DFT results

Calculations on AgGa5Bi [P4/mmm, no. 123] with r2SCAN yield a unscreened plasma energy of free electrons of 8.07 eV, a least unscreened plasma energy over polarisations of 7.85 eV, a lowest plasmon of 13.78 eV, a plasmonic quality −ε1/ε2 at 633 nm of 1.5, a sunlight absorbed by an opaque piece of 16 % and a daylight through a 10 nm film of 13 %. Calculations on Ca2Ag4In5 [Immm] with r2SCAN yield a unscreened plasma energy of free electrons of 4.89 eV, a least unscreened plasma energy over polarisations of 4.65 eV, a lowest plasmon of 10.86 eV, a plasmonic quality −ε1/ε2 at 633 nm of 0.42, a sunlight absorbed by an opaque piece of 30 % and a daylight through a 10 nm film of 21 %. Calculations on Rh2AuAl [P4/mmm, no. 123] with r2SCAN yield a unscreened plasma energy of free electrons of 5.87 eV, a least unscreened plasma energy over polarisations of 4.23 eV, a lowest plasmon of 21.64 eV, a plasmonic quality −ε1/ε2 at 633 nm of 0.16, a sunlight absorbed by an opaque piece of 36 % and a daylight through a 10 nm film of 23 %. With r2SCAN, we obtain for Sc5Cu2Sb [I4/mcm, no. 140] a unscreened plasma energy of free electrons of 1.98 eV, a least unscreened plasma energy over polarisations of 1.73 eV, a lowest plasmon of 14.01 eV, a plasmonic quality −ε1/ε2 at 633 nm of 0.23, a sunlight absorbed by an opaque piece of 46 % and a daylight through a 10 nm film of 41 %. With r2SCAN, we obtain for Y3AuZn8 [R3m] a unscreened plasma energy of free electrons of 3.21 eV, a least unscreened plasma energy over polarisations of 2.90 eV, a lowest plasmon of 13.21 eV, a plasmonic quality −ε1/ε2 at 633 nm of 0.39, a sunlight absorbed by an opaque piece of 34 % and a daylight through a 10 nm film of 23 %. With r2SCAN, we obtain for thiospinel CuCo2S4 a unscreened plasma energy of free electrons of 2.53 eV, a lowest plasmon of 4.94 eV, a width of clear window above plasmon of 0.00 eV, a sunlight absorbed by an opaque piece of 57 %, a daylight through a 10 nm film of 26 % and a mean interband ε2 from 800 to 2500 nm of 11. Calculations on LiDySn [P63mc, no. 186] with r2SCAN yield a unscreened plasma energy of free electrons of 1.85 eV, a least unscreened plasma energy over polarisations of 1.67 eV, a lowest plasmon of 13.33 eV, a sunlight absorbed by an opaque piece of 53 %, a daylight through a 10 nm film of 29 % and a width of hyperbolic range of 0.00 eV. Calculations on Sr3Pt7Cu2 [R-3m, no. 166] with r2SCAN yield a unscreened plasma energy of free electrons of 3.22 eV, a least unscreened plasma energy over polarisations of 2.40 eV, a lowest plasmon of 21.52 eV, a plasmonic quality −ε1/ε2 at 633 nm of 0.28, a sunlight absorbed by an opaque piece of 40 % and a daylight through a 10 nm film of 23 %. With r2SCAN+rVV10, we obtain for BaScAs [P4/nmm, no. 129] a unscreened plasma energy of free electrons of 2.17 eV, a least unscreened plasma energy over polarisations of 1.86 eV, a sunlight absorbed by an opaque piece of 69 %, a daylight through a 10 nm film of 56 %, a width of hyperbolic range of 0.00 eV and a mean interband ε2 from 800 to 2500 nm of 10. With r2SCAN, we obtain for Nb2Ru3Sn [Cmmm, no. 65] a unscreened plasma energy of free electrons of 4.04 eV, a least unscreened plasma energy over polarisations of 2.44 eV, a lowest plasmon of 12.46 eV, a sunlight absorbed by an opaque piece of 43 %, a daylight through a 10 nm film of 11 % and a width of hyperbolic range of 0.00 eV. Calculations on Rh2TaGe [Cmcm] with r2SCAN yield a unscreened plasma energy of free electrons of 3.72 eV, a least unscreened plasma energy over polarisations of 2.34 eV, a lowest plasmon of 20.85 eV, a sunlight absorbed by an opaque piece of 47 %, a daylight through a 10 nm film of 18 % and a width of hyperbolic range of 0.00 eV. Calculations on Co4Si5 [P21/m, no. 11] with r2SCAN yield a unscreened plasma energy of free electrons of 3.02 eV, a least unscreened plasma energy over polarisations of 1.56 eV, a lowest plasmon of 21.18 eV, a sunlight absorbed by an opaque piece of 54 %, a daylight through a 10 nm film of 25 % and a width of hyperbolic range of 0.12 eV.